With r²SCAN, we obtain for Sr2BiCuO6 [C2/m, No. 12] a 44 component of the elastic stiffness tensor in Voigt notation of 72.4 GPa, a 55 component of the elastic stiffness tensor in Voigt notation of 6.3 GPa, a 66 component of the elastic stiffness tensor in Voigt notation of 23.8 GPa, a 15 component of the elastic stiffness tensor in Voigt notation of -13.7 GPa, a 25 component of the elastic stiffness tensor in Voigt notation of -1.6 GPa and a 35 component of the elastic stiffness tensor in Voigt notation of 10.2 GPa.
With r²SCAN, we obtain for NbGaSi [Cmcm, No. 63] a 11 component of the elastic stiffness tensor in Voigt notation of 296 GPa, a 12 component of the elastic stiffness tensor in Voigt notation of 79.0 GPa, a 13 component of the elastic stiffness tensor in Voigt notation of 138 GPa, a 22 component of the elastic stiffness tensor in Voigt notation of 262 GPa, a 23 component of the elastic stiffness tensor in Voigt notation of 78.6 GPa and a 33 component of the elastic stiffness tensor in Voigt notation of 298 GPa.
Calculations on ordered Sr2.5Ca0.5As2 [Immm, No. 71] with r²SCAN+rVV10 yield a 11 component of the elastic stiffness tensor in Voigt notation of 67.0 GPa, a 12 component of the elastic stiffness tensor in Voigt notation of 21.5 GPa, a 13 component of the elastic stiffness tensor in Voigt notation of 21.3 GPa, a 22 component of the elastic stiffness tensor in Voigt notation of 68.2 GPa, a 23 component of the elastic stiffness tensor in Voigt notation of 18.0 GPa and a 33 component of the elastic stiffness tensor in Voigt notation of 67.3 GPa.
With r²SCAN, we obtain for Ti2Mo2C3 [C2/m, No. 12] a 44 component of the elastic stiffness tensor in Voigt notation of 141 GPa, a 55 component of the elastic stiffness tensor in Voigt notation of 121 GPa, a 66 component of the elastic stiffness tensor in Voigt notation of 192 GPa, a 15 component of the elastic stiffness tensor in Voigt notation of -5.8 GPa, a 25 component of the elastic stiffness tensor in Voigt notation of -10.2 GPa and a 35 component of the elastic stiffness tensor in Voigt notation of 29.5 GPa.
With r²SCAN, we obtain for SrLa2Ga4 [Immm] a 44 component of the elastic stiffness tensor in Voigt notation of 23.3 GPa, a 55 component of the elastic stiffness tensor in Voigt notation of 23.9 GPa and a 66 component of the elastic stiffness tensor in Voigt notation of 40.7 GPa.
Calculations on InB3O6 [C2] with r²SCAN yield a 11 component of the elastic stiffness tensor in Voigt notation of 124 GPa, a 12 component of the elastic stiffness tensor in Voigt notation of 99.7 GPa, a 13 component of the elastic stiffness tensor in Voigt notation of 85.1 GPa, a 22 component of the elastic stiffness tensor in Voigt notation of 99.3 GPa, a 23 component of the elastic stiffness tensor in Voigt notation of 73.2 GPa and a 33 component of the elastic stiffness tensor in Voigt notation of 245 GPa.
Calculations on Y5IrTe4 [I4/mmm, No. 139] with r²SCAN+rVV10 yield a 11 component of the elastic stiffness tensor in Voigt notation of 105 GPa, a 12 component of the elastic stiffness tensor in Voigt notation of 61.4 GPa, a 13 component of the elastic stiffness tensor in Voigt notation of 36.0 GPa, a 33 component of the elastic stiffness tensor in Voigt notation of 111 GPa, a 44 component of the elastic stiffness tensor in Voigt notation of 29.2 GPa and a 66 component of the elastic stiffness tensor in Voigt notation of 77.6 GPa.
With r²SCAN+U, we obtain for Co6O5F7 [P1] a 44 component of the elastic stiffness tensor in Voigt notation of 56.6 GPa, a 55 component of the elastic stiffness tensor in Voigt notation of 72.8 GPa, a 66 component of the elastic stiffness tensor in Voigt notation of 83.4 GPa, a 14 component of the elastic stiffness tensor in Voigt notation of 12.0 GPa, a 15 component of the elastic stiffness tensor in Voigt notation of -15.5 GPa and a 16 component of the elastic stiffness tensor in Voigt notation of 12.5 GPa.
With r²SCAN, we obtain for Ag2Au3Ga [C2/c, No. 15] a 11 component of the elastic stiffness tensor in Voigt notation of 138 GPa, a 12 component of the elastic stiffness tensor in Voigt notation of 103 GPa, a 13 component of the elastic stiffness tensor in Voigt notation of 110 GPa, a 22 component of the elastic stiffness tensor in Voigt notation of 166 GPa, a 23 component of the elastic stiffness tensor in Voigt notation of 107 GPa and a 33 component of the elastic stiffness tensor in Voigt notation of 141 GPa.
Calculations on NaSr2OsO6 [P21/c, No. 14] with r²SCAN yield a 11 component of the elastic stiffness tensor in Voigt notation of 141 GPa, a 12 component of the elastic stiffness tensor in Voigt notation of 66.8 GPa, a 13 component of the elastic stiffness tensor in Voigt notation of 66.3 GPa, a 22 component of the elastic stiffness tensor in Voigt notation of 109 GPa, a 23 component of the elastic stiffness tensor in Voigt notation of 53.5 GPa and a 33 component of the elastic stiffness tensor in Voigt notation of 152 GPa.
Calculations on ZrAs2 [Pnma] with r²SCAN yield a 11 component of the elastic stiffness tensor in Voigt notation of 212 GPa, a 12 component of the elastic stiffness tensor in Voigt notation of 75.7 GPa, a 13 component of the elastic stiffness tensor in Voigt notation of 63.6 GPa, a 22 component of the elastic stiffness tensor in Voigt notation of 205 GPa, a 23 component of the elastic stiffness tensor in Voigt notation of 66.5 GPa and a 33 component of the elastic stiffness tensor in Voigt notation of 226 GPa.
Calculations on CaPtIn6 [P4/mmm] with r²SCAN yield a 11 component of the elastic stiffness tensor in Voigt notation of 87.7 GPa, a 12 component of the elastic stiffness tensor in Voigt notation of 37.1 GPa, a 13 component of the elastic stiffness tensor in Voigt notation of 49.1 GPa, a 33 component of the elastic stiffness tensor in Voigt notation of 89.9 GPa, a 44 component of the elastic stiffness tensor in Voigt notation of 21.6 GPa and a 66 component of the elastic stiffness tensor in Voigt notation of 22.0 GPa.
With r²SCAN, we obtain for Ba6Sn2P [P21/c, No. 14] a 11 component of the elastic stiffness tensor in Voigt notation of 23.6 GPa, a 12 component of the elastic stiffness tensor in Voigt notation of 13.2 GPa, a 13 component of the elastic stiffness tensor in Voigt notation of 11.7 GPa, a 22 component of the elastic stiffness tensor in Voigt notation of 23.9 GPa, a 23 component of the elastic stiffness tensor in Voigt notation of 12.1 GPa and a 33 component of the elastic stiffness tensor in Voigt notation of 26.6 GPa.
With r²SCAN, we obtain for AuPO4 (gold(III) phosphate) [C2/c, No. 15] a 44 component of the elastic stiffness tensor in Voigt notation of 18.1 GPa, a 55 component of the elastic stiffness tensor in Voigt notation of 55.9 GPa, a 66 component of the elastic stiffness tensor in Voigt notation of 28.2 GPa, a 15 component of the elastic stiffness tensor in Voigt notation of -29.4 GPa, a 25 component of the elastic stiffness tensor in Voigt notation of 10.8 GPa and a 35 component of the elastic stiffness tensor in Voigt notation of -28.4 GPa.
Calculations on PtCu2Zn [P4/mmm] with r²SCAN yield a 11 component of the elastic stiffness tensor in Voigt notation of 244 GPa, a 12 component of the elastic stiffness tensor in Voigt notation of 150 GPa, a 13 component of the elastic stiffness tensor in Voigt notation of 148 GPa, a 33 component of the elastic stiffness tensor in Voigt notation of 242 GPa, a 44 component of the elastic stiffness tensor in Voigt notation of 102 GPa and a 66 component of the elastic stiffness tensor in Voigt notation of 88.6 GPa.
With r²SCAN, we obtain for EuPdIn [Pnma, No. 62] a 44 component of the elastic stiffness tensor in Voigt notation of 36.3 GPa, a 55 component of the elastic stiffness tensor in Voigt notation of 24.7 GPa and a 66 component of the elastic stiffness tensor in Voigt notation of 24.8 GPa.